monoclinic CsKO [C2/m], (001) slab, slab thickness = 20.3 Å; HISS+SOC (remark: doubtful: it includes the strain energy of another functional's geometry); surface formation energy: 0.1 J m⁻²
AgAsF6 [Fm-3m]; r2SCAN+SOC; magnitude of the valence-band spin splitting: 0.00 meV; VB spin-splitting coefficient α: 0.00 eV Å; conduction-band spin splitting: 0.00 meV; k-linear conduction-band spin-splitting coefficient: 0.00 eV Å
hexagonal WSi2 [P6222], +1% uniaxial strain along [0001]; DFT-HSE06; calculated minimum direct energy gap: 1.148 eV; median energy of optical excitations: 3.884 eV
Al0.1875Ga0.8125N/Al0.75Ga0.25N on AlN(0001); HSE06+SOC; CBM of Al₀.₇₅Ga₀.₂₅N relative to Al₀.₁₈₇₅Ga₀.₈₁₂₅N: 0.732 eV; calculated E_g(Al₀.₁₈₇₅Ga₀.₈₁₂₅N): 3.693 eV; calculated E_g(Al₀.₇₅Ga₀.₂₅N): 5.042 eV
orthorhombic TiCoGa₂ [Cmcm]; DFT-r2SCAN; closest Co–Ga contact distance: 2.38 Å; closest Ti–Co contact distance: 2.43 Å
tetragonal V₂CoRh [P4/mmm]; DFT-r2SCAN; incompressibility: 222 GPa
Ag2HgOCl2 [Cmc21]; r2SCAN+SOC; magnitude of the valence-band spin splitting: 58 meV; VB spin-splitting coefficient α: 0.34 eV Å; conduction-band spin splitting: 0.00 meV
trigonal RbMo(SO₄)₂ [P3̄], absolute temperature 300 K; r2SCAN+U; upper cut-off frequency enclosing 50% of the integrated spectral thermal conductivity κ(ω) for 100 nm grains: 56 1/cm; upper cut-off frequency enclosing 90% of the integrated spectral thermal conductivity κ(ω) for 100 nm grains: 313 1/cm
Sr2GeTe4 [P21/m]; r2SCAN+SOC; magnitude of the valence-band spin splitting: 0.00 meV; VB spin-splitting coefficient α: 0.00 eV Å; conduction-band spin splitting: 0.00 meV; k-linear conduction-band spin-splitting coefficient: 0.00 eV Å
half-Heusler FeZrTe, holes; r2SCAN+SOC (remark: The undoped crystal's own electrons and holes change the coefficient by 10 μV/K or more up to 10¹⁸ per cm³ at 900 K, and the second set's often at heavier doping and lower temperature too. Those values hang on the gap, and on giving electrons and holes the same relaxation time. r2SCAN usually makes a gap too narrow. HSE06 gives these bands a gap of 1.77 eV); peak thermoelectric power factor per relaxation time at 300 K: 33 ×10¹⁰ W/(m K² s); peak thermoelectric power factor per relaxation time at 600 K: 83 ×10¹⁰ W/(m K² s); peak thermoelectric power factor per relaxation time at 900 K: 120 ×10¹⁰ W/(m K² s)
rhombohedral LiTlO [R3̄m]; r2SCAN+rVV10; energy above hull (E_hull): 16 meV/atom; cohesive energy E_c: 3.60 eV atom⁻¹; D_calc: 8.34 g/cc; formation energy with SOC: -1.291 eV atom⁻¹
orthorhombic Li₂CdSnS₄ [Pmn2₁], V_Li defect; DD-RSH-CAM (remark: further charges may be stable); (3+/+) transition level above the valence band: 0.93 eV; (3+/+) transition level below the conduction band: 2.97 eV; (+/0) donor level above the valence band: 1.07 eV; (+/0) donor level below the conduction band: 2.83 eV; (0/-) acceptor level above the valence band: 1.12 eV; (0/-) acceptor level below the conduction band: 2.78 eV
monoclinic Ga₃AlAsSb₂P [Pm]; rSCAN; calculated VBM–CBM gap: 0.6 eV
MgCu2HfTe4 [I-42m]; AK13; direction-averaged hole mass m_h (harmonic mean): 1.099 m0
hexagonal La₆In₂Al [P6̄2m]; PET-MAD-S 1.6 (machine-learned potential); incompressibility: 43 GPa
trigonal Ti₃Zn₂Ga [P3̄m1], with the lattice vectors of Sc₃Zn₂Ga; BEEF-vdW; N(E) within ~0.2 eV of E_F: 1.092 states/eV per atom